r²SCAN predicts that Ti3ZnO (Pm-3m) has a cell volume (Z = 1) of 68.35 Å³.
r²SCAN+rVV10 gives Na2InUTe4 (P2/m) a unit cell volume (8 atoms) of 251.0 Å³ and a volume per atom of 31.37 Å³.